DFT results

- cesium gadolinium mercury selenide (CsGdHgSe₃) (Cmcm, #63): PBE0 (remark: in its own antiferromagnetic order) magnetic moment 0.00 μB per formula unit
- intermetallic CoPtCu₂ (I4/mmm, #139): MS-B86bl (remark: another spin order may be lower) magnetic moment 2.36 μB/formula unit
- rubidium copper tungsten telluride (RbCuWTe₄) (I4̄, #82): r2SCAN+rVV10 net moment 0.00 μB/formula unit
- rhombohedral copper(I) ferrite: r2SCAN+U net magnetic moment 0.00 μB/formula unit
- intermetallic VRhPt₆ (P4/mmm, #123): DFT (r2SCAN) magnetic moment 0.00 μB/formula unit
- MnFe3Ge2 (P-3m1): r2SCAN+rVV10 magnetic moment 9.07 μB per formula unit
- cadmium chromium manganese fluoride (Cd₂CrMnF₁₀) (P2₁/c, #14): DFT (r2SCAN) (remark: another spin order may be lower) magnetic moment 7.0 μB/formula unit
- magnesium molybdenum oxide (MgMoO₃) (Pnma, #62): r2SCAN+U total magnetic moment 0.00 μB/formula unit
- C6O3N6 (P21): r2SCAN+rVV10 total magnetic moment 0.00 μB per formula unit
- Gd₂TeS₂ (Immm, #71): r2SCAN+rVV10 total magnetic moment 0.00 μB per formula unit
- vanadium osmium antimonide (V₁₄OsSb) (C2/m, #12): DFT (r2SCAN) (remark: the magnetic order is undecided) magnetic moment 1.81 μB/formula unit
- FePt3 (P4/mmm): WC (remark: not the ground state) magnetic moment 3.52 μB/formula unit